Computed values

Compound & Symmetry & Functional & Remark & Result \\
\hline
Co & Fm$\bar{3}$m, cubic & optB86b-vdW & - & cell volume V 42.21 Å³; number of atoms in the cell 4 \\
Tl2Te & P-3m1 & DFT-r2SCAN & - & cell volume V (3 atoms) 109.0 Å³ \\
CaBiH & P4/nmm, tetragonal & DFT-r2SCAN & - & conventional cell volume 134.5 Å³; number of atoms in the cell 6 \\
ZrAgAu$_4$ & F$\bar{4}$3m, cubic & vdW-DF-C09 & - & unit cell volume (24 atoms) 444.1 Å³ \\
LaCuSi & P6$_3$/mmc, hexagonal & DFT-PBEsol & - & unit cell volume 124.3 Å³; number of atoms in the cell 6; volume per atom 20.72 Å³ \\
Mn$_3$Ga$_4$ & R$\bar{3}$m, rhombohedral & DFT-PBEsol & - & cell volume (hexagonal axes, 21 atoms) 292.4 Å³ \\
Ba$_2$TaMoO$_6$ & P6$_3$/mmc, hexagonal & DFT-r2SCAN & - & unit cell volume 560.0 Å³; number of formula units Z 4; volume per atom 14.00 Å³ \\
La$_3$Zn$_2$Ga & P4/mmm, tetragonal & DFT-r2SCAN & - & unit-cell volume (6 atoms) 159.6 Å³; volume per atom 26.60 Å³ \\
WC & P6$_3$mc, hexagonal & rev-vdW-DF2 & - & unit cell volume (4 atoms) 49.98 Å³ \\
terbium iron boride (TbFe2B2) & I4/mmm & DFT-r2SCAN & - & unit cell volume 119.9 Å³; number of atoms in the cell 10 \\
SbNH2Cl8 & C2 & r2SCAN+D4 & - & unit-cell volume (Z = 2) 546.7 Å³ \\
Rb$_2$TcCl$_5$F & I4mm, tetragonal & r2SCAN+rVV10 & - & cell volume 464.4 Å³; number of formula units Z 2 \\
Mg$_2$AlTaO$_6$ & R3, rhombohedral & DFT-PBEsol & - & unit-cell volume (hexagonal axes, 30 atoms) 302.2 Å³ \\
CaVMnP$_2$ & I$\bar{4}$m2, tetragonal & DFT-r2SCAN & doubtful & volume of the conventional unit cell (Z = 2) 176.7 Å³ \\
VOCl & Pmmn & vdW-DF2 & - & volume of the conventional unit cell 105.0 Å³; number of atoms in the cell 6 \\
WSe$_6$AtCl$_6$ & P$\bar{1}$, triclinic & r2SCAN+rVV10 & - & volume of the conventional unit cell 389.5 Å³; number of formula units Z 1 \\
BaSr$_3$SSe$_3$ & Pmmm, orthorhombic & r2SCAN+D3(BJ)-ATM & - & volume of the conventional unit cell 248.7 Å³; number of atoms in the cell 8; volume per atom 31.08 Å³ \\
fcc Tm & - & DFT-PBEsol & - & volume of the conventional unit cell 126.0 Å³; number of atoms in the cell 4; volume per atom 31.50 Å³ \\
AuAgSn$_2$ & P$\bar{3}$m1, trigonal & DFT-PBE & - & volume of the conventional unit cell (Z = 1) 97.06 Å³ \\
Li$_2$SiS$_3$ & Cmc2$_1$, orthorhombic & r2SCAN+rVV10 & - & unit cell volume 462.7 Å³; number of atoms in the cell 24 \\
YScInN$_3$ & C2/m, monoclinic & PET-MAD-S 1.6 (machine-learned potential) & - & volume of the conventional unit cell 309.3 Å³; number of atoms in the cell 24 \\
Ca$_3$Ni$_2$Sn$_7$ & Cmmm, orthorhombic & DFT-r2SCAN & - & cell volume 579.1 Å³; number of atoms in the cell 24 \\
Na$_3$CeSm$_2$S$_6$ & C2/m, monoclinic & DFT-r2SCAN & - & volume of the conventional unit cell (24 atoms) 578.6 Å³; volume per atom 24.11 Å³ \\
CoVP$_2$ & P6$_3$/mmc, hexagonal & DFT-PBE & - & unit cell volume (8 atoms) 101.9 Å³ \\
MoOBr$_2$ & P4$_2$/mcm, tetragonal & r2SCAN+U+rVV10 & - & unit cell volume (16 atoms) 369.3 Å³ \\
AuCu$_2$ & I4$_1$/amd, tetragonal & EAM (force field) & - & unit-cell volume (Z = 8) 319.7 Å³ \\
Li$_6$CaCl$_8$ & Fm$\bar{3}$m, cubic & DFT-r2SCAN & - & unit cell volume 1140 Å³; number of formula units Z 4 \\
Pt3Ni2 & C2/m & DFT-HSE06 & - & unit cell volume (10 atoms) 140.9 Å³; volume per atom 14.09 Å³ \\
La$_2$AsSb & P6$_3$/mmc, hexagonal & MACE-MPA-0 (machine-learned potential) & - & volume of the unit cell 263.6 Å³; number of formula units Z 2 \\
ZnAl2Se2S2 & C2 & r2SCAN+rVV10 & - & unit-cell volume 309.8 Å³; number of atoms in the cell 14 \\
Sc$_2$PtZn & P4/mmm, tetragonal & DFT-r2SCAN & - & unit cell volume (4 atoms) 71.56 Å³; volume per atom 17.89 Å³ \\
ZrNi$_2$Si$_2$ & I4/mmm, tetragonal & DFT-HSE06 & - & conventional cell volume 135.0 Å³; number of atoms in the cell 10 \\